First-principles data

monoclinic Sr4Cu2O7 (P21/c)
functional: r2SCAN shifted to the HSE06 gap
theoretical excess of the optical onset over the energy gap: 0.14 eV
lowest photon energy with direct absorption coefficient α_dir ≥ 10 μm⁻¹: 2.37 eV
optical absorption coefficient for vertical transitions at a wavelength of 589 nm: 0.00 per μm
ideal solar cell efficiency for a 0.5 μm thick absorber with direct absorption only: 15.0 %

tetragonal LiAgCu2Br4 (I-42m)
functional: r2SCAN+rVV10 shifted to the HSE06 gap
theoretical excess of the optical onset over the energy gap: 0.02 eV
lowest photon energy with direct absorption coefficient α_dir ≥ 10 μm⁻¹: 4.69 eV
optical absorption coefficient for vertical transitions at a wavelength of 589 nm: 0.00 per μm
ideal solar cell efficiency for a 0.5 μm thick absorber with direct absorption only: 7.6 %

Cd3SiO5 (P4/nmm)
functional: r2SCAN shifted to the HSE06 gap
theoretical excess of the optical onset over the energy gap: 0.89 eV
lowest photon energy with direct absorption coefficient α_dir ≥ 10 μm⁻¹: 3.99 eV
optical absorption coefficient for vertical transitions at a wavelength of 589 nm: 0.00 per μm
ideal solar cell efficiency for a 0.5 μm thick absorber with direct absorption only: 1.9 %

LiScHfS4 (Imma)
functional: r2SCAN shifted to the HSE06 gap
theoretical excess of the optical onset over the energy gap: 0.21 eV
lowest photon energy with direct absorption coefficient α_dir ≥ 10 μm⁻¹: 3.20 eV
optical absorption coefficient for vertical transitions at a wavelength of 589 nm: 0.00 per μm
ideal solar cell efficiency for a 0.5 μm thick absorber with direct absorption only: 14.2 %

orthorhombic CaCuScTeS2 (Cmcm)
functional: r2SCAN shifted to the HSE06 gap
theoretical excess of the optical onset over the energy gap: 1.16 eV
lowest photon energy with direct absorption coefficient α_dir ≥ 10 μm⁻¹: 2.47 eV
optical absorption coefficient for vertical transitions at a wavelength of 589 nm: 3.5 per μm
ideal solar cell efficiency for a 0.5 μm thick absorber with direct absorption only: 16.3 %

monoclinic Cs3Tl3CuBr8 (C2/m)
functional: r2SCAN+rVV10 shifted to the HSE06 gap
theoretical excess of the optical onset over the energy gap: 0.59 eV
lowest photon energy with direct absorption coefficient α_dir ≥ 10 μm⁻¹: 4.34 eV
optical absorption coefficient for vertical transitions at a wavelength of 589 nm: 1.9 per μm
ideal solar cell efficiency for a 0.5 μm thick absorber with direct absorption only: 12.6 %

trigonal TlNi2S3 (P-3m1)
functional: r2SCAN shifted to the HSE06 gap
theoretical excess of the optical onset over the energy gap: 0.02 eV
lowest photon energy with direct absorption coefficient α_dir ≥ 10 μm⁻¹: 1.40 eV
optical absorption coefficient for vertical transitions at a wavelength of 589 nm: 53 per μm
ideal solar cell efficiency for a 0.5 μm thick absorber with direct absorption only: 30.5 %

rhombohedral triniobium octabromide (R-3m)
functional: r2SCAN+rVV10 shifted to the HSE06 gap
theoretical excess of the optical onset over the energy gap: 0.10 eV
lowest photon energy with direct absorption coefficient α_dir ≥ 10 μm⁻¹: 1.27 eV
optical absorption coefficient for vertical transitions at a wavelength of 589 nm: 11 per μm
ideal solar cell efficiency for a 0.5 μm thick absorber with direct absorption only: 25.6 %

rhombohedral Ba8As3PBr4 (R-3m)
functional: r2SCAN+rVV10 shifted to the HSE06 gap
theoretical excess of the optical onset over the energy gap: 0.02 eV
lowest photon energy with direct absorption coefficient α_dir ≥ 10 μm⁻¹: 2.48 eV
optical absorption coefficient for vertical transitions at a wavelength of 589 nm: 6.8 per μm
ideal solar cell efficiency for a 0.5 μm thick absorber with direct absorption only: 26.6 %

triclinic C28H16Cu2FeN12 (P-1)
functional: r2SCAN+rVV10 shifted to the HSE06 gap
theoretical excess of the optical onset over the energy gap: 0.04 eV
lowest photon energy with direct absorption coefficient α_dir ≥ 10 μm⁻¹: 3.04 eV
optical absorption coefficient for vertical transitions at a wavelength of 589 nm: 0.00 per μm
ideal solar cell efficiency for a 0.5 μm thick absorber with direct absorption only: 7.4 %

triclinic C6H16CaN14O10 (P-1)
functional: r2SCAN+rVV10 shifted to the HSE06 gap
theoretical excess of the optical onset over the energy gap: 0.03 eV
lowest photon energy with direct absorption coefficient α_dir ≥ 10 μm⁻¹: 2.32 eV
optical absorption coefficient for vertical transitions at a wavelength of 589 nm: 0.00 per μm
ideal solar cell efficiency for a 0.5 μm thick absorber with direct absorption only: 15.0 %

Hg2RhF8 (P-1)
functional: r2SCAN shifted to the HSE06 gap
theoretical excess of the optical onset over the energy gap: 0.04 eV
lowest photon energy with direct absorption coefficient α_dir ≥ 10 μm⁻¹: 2.40 eV
optical absorption coefficient for vertical transitions at a wavelength of 589 nm: 0.00 per μm
ideal solar cell efficiency for a 0.5 μm thick absorber with direct absorption only: 8.6 %

KBiCu2Cl6 (R-3)
functional: r2SCAN shifted to the HSE06 gap + SOC
theoretical excess of the optical onset over the energy gap: 0.07 eV
lowest photon energy with direct absorption coefficient α_dir ≥ 10 μm⁻¹: 2.79 eV
optical absorption coefficient for vertical transitions at a wavelength of 589 nm: 0.00 per μm
ideal solar cell efficiency for a 0.5 μm thick absorber with direct absorption only: 8.2 %

tetragonal In2AlSb3 (I-4m2)
functional: r2SCAN+rVV10 shifted to the HSE06 gap
theoretical excess of the optical onset over the energy gap: 0.13 eV
lowest photon energy with direct absorption coefficient α_dir ≥ 10 μm⁻¹: 1.99 eV
optical absorption coefficient for vertical transitions at a wavelength of 589 nm: 17 per μm
ideal solar cell efficiency for a 0.5 μm thick absorber with direct absorption only: 27.4 %

monoclinic Cu2CdSiTeS3 (Cm)
functional: r2SCAN shifted to the HSE06 gap
theoretical excess of the optical onset over the energy gap: 0.21 eV
lowest photon energy with direct absorption coefficient α_dir ≥ 10 μm⁻¹: 3.13 eV
optical absorption coefficient for vertical transitions at a wavelength of 589 nm: 2.3 per μm
ideal solar cell efficiency for a 0.5 μm thick absorber with direct absorption only: 21.2 %

HoCdRhO4 (Imma)
functional: r2SCAN shifted to the HSE06 gap
remark: 4f levels left out
theoretical excess of the optical onset over the energy gap: 0.96 eV
lowest photon energy with direct absorption coefficient α_dir ≥ 10 μm⁻¹: 3.30 eV
optical absorption coefficient for vertical transitions at a wavelength of 589 nm: 0.11 per μm
ideal solar cell efficiency for a 0.5 μm thick absorber with direct absorption only: 6.1 %